{"compound": "Ca3TmRh8", "space_group": "R3m", "method": "r2SCAN", "relative spread of the superconducting gap over the Fermi surface (r2SCAN, with any SOC correction) [%]": 29, "clean-limit λ_L (r2SCAN, SOC-corrected where applicable) [nm]": 58, "ξ_0 (clean limit, r2SCAN + any SOC correction) [nm]": 40, "twice the first moment of the Eliashberg function α²F(ω) [meV²]": 189.2, "Allen-Dynes logarithmic average frequency ω_ln (r2SCAN, any SOC correction included) [meV]": 13.5}